Sr₆YRh(BO₃)₆ (R3̄)
functional: r2SCAN
per-axis rms displacement of Sr atoms from equilibrium at 0 K: 0.040 Å
per-axis rms displacement of Y atoms from equilibrium at 0 K: 0.037 Å
per-axis rms displacement of Rh atoms from equilibrium at 0 K: 0.031 Å
per-axis rms displacement of B atoms from equilibrium at 0 K: 0.052 Å
per-axis rms displacement of O atoms from equilibrium at 0 K: 0.058 Å

LiGaBr₃ (P2₁/m)
functional: r²SCAN+rVV10
per-axis rms displacement of Li atoms from equilibrium at 0 K: 0.119 Å
per-axis rms displacement of Ga atoms from equilibrium at 0 K: 0.048 Å
per-axis rms displacement of Br atoms from equilibrium at 0 K: 0.054 Å

Dy-211 (BaDy₂CuO₅)
functional: r2SCAN
per-axis rms displacement of Ba atoms from equilibrium at 0 K: 0.037 Å
per-axis rms displacement of Dy atoms from equilibrium at 0 K: 0.029 Å
per-axis rms displacement of Cu atoms from equilibrium at 0 K: 0.038 Å
per-axis rms displacement of O atoms from equilibrium at 0 K: 0.057 Å

CuIn₂AsTe₂ (I4̄m2)
functional: r²SCAN+rVV10
per-axis rms displacement of Cu atoms from equilibrium at 0 K: 0.053 Å
per-axis rms displacement of In atoms from equilibrium at 0 K: 0.043 Å
per-axis rms displacement of As atoms from equilibrium at 0 K: 0.044 Å
per-axis rms displacement of Te atoms from equilibrium at 0 K: 0.039 Å

A15 Mo₃Sn
functional: r2SCAN
per-axis rms displacement of Mo atoms from equilibrium at 0 K: 0.032 Å
per-axis rms displacement of Sn atoms from equilibrium at 0 K: 0.031 Å

Si7C (P-43m)
functional: r2SCAN
per-axis rms displacement of Si atoms from equilibrium at 0 K: 0.047 Å
per-axis rms displacement of C atoms from equilibrium at 0 K: 0.056 Å

ZnAlON (Pmc2₁)
functional: r2SCAN
per-axis rms displacement of Zn atoms from equilibrium at 0 K: 0.041 Å
per-axis rms displacement of Al atoms from equilibrium at 0 K: 0.043 Å
per-axis rms displacement of O atoms from equilibrium at 0 K: 0.051 Å
per-axis rms displacement of N atoms from equilibrium at 0 K: 0.050 Å

CuAuAl₂Te₄ (I4̄)
functional: r²SCAN+rVV10
per-axis rms displacement of Cu atoms from equilibrium at 0 K: 0.053 Å
per-axis rms displacement of Au atoms from equilibrium at 0 K: 0.047 Å
per-axis rms displacement of Al atoms from equilibrium at 0 K: 0.055 Å
per-axis rms displacement of Te atoms from equilibrium at 0 K: 0.040 Å

Ca₃ZnCoO₆ (C2/c)
functional: r²SCAN+U
per-axis rms displacement of Ca atoms from equilibrium at 0 K: 0.046 Å
per-axis rms displacement of Zn atoms from equilibrium at 0 K: 0.043 Å
per-axis rms displacement of Co atoms from equilibrium at 0 K: 0.033 Å
per-axis rms displacement of O atoms from equilibrium at 0 K: 0.056 Å

CuSeO₄·H₂O (P1̄)
functional: r2SCAN
per-axis rms displacement of Cu atoms from equilibrium at 0 K: 0.045 Å
per-axis rms displacement of H atoms from equilibrium at 0 K: 0.139 Å
per-axis rms displacement of Se atoms from equilibrium at 0 K: 0.038 Å
per-axis rms displacement of O atoms from equilibrium at 0 K: 0.065 Å

ordered AlSb₀.₅P₀.₅ (P4̄m2)
functional: r²SCAN+rVV10
per-axis rms displacement of Al atoms from equilibrium at 0 K: 0.053 Å
per-axis rms displacement of Sb atoms from equilibrium at 0 K: 0.038 Å
per-axis rms displacement of P atoms from equilibrium at 0 K: 0.050 Å